Simulation summary

Pt4Ni [I4/m] / PBEsol+DMFT / γ<sub>el</sub>: 26.650 mJ/(mol K²)
VIr2Rh [P4/mmm] / PBEsol+DMFT / γ<sub>el</sub>: 5.164 mJ/(mol K²)
AuAg<sub>2</sub>Ti [Fmmm, #69] / PBEsol+DMFT / γ<sub>el</sub>: 19.524 mJ/(mol K²)
Y2CrMoCSi2 [Cm], (010) surface, 3.7 Å film / PBEsol+DMFT / γ<sub>el</sub>: 12.530 mJ/(mol K²)
AuCd-type PtMo / PBEsol+DMFT / γ<sub>el</sub>: 4.228 mJ/(mol K²)
Co3PtNi2 [I41/amd] / PBEsol+DMFT / γ<sub>el</sub>: 126.54 mJ/(mol K²)
Cu<sub>3</sub>RuMg<sub>4</sub> [P4/mmm, #123] / PBEsol+DMFT / γ<sub>el</sub>: 6.880 mJ/(mol K²)
InMo<sub>2</sub>C [P-6m2, #187] / PBEsol+DMFT / γ<sub>el</sub>: 6.524 mJ/(mol K²)
V3N [P6322], on the lattice of Fe3N / PBEsol+DMFT / γ<sub>el</sub>: 16.852 mJ/(mol K²)
rutile NbO<sub>2</sub>, at 2.5 GPa / PBEsol+DMFT / γ<sub>el</sub>: 4.164 mJ/(mol K²)
Au<sub>2</sub>TiSc [P2/m, #10], 2 + 2 superlattice / PBEsol+DMFT / γ<sub>el</sub>: 17.688 mJ/(mol K²)
RhSr<sub>2</sub>BaO<sub>5</sub> [Immm, #71] / PBEsol+DMFT / γ<sub>el</sub>: 11.043 mJ/(mol K²)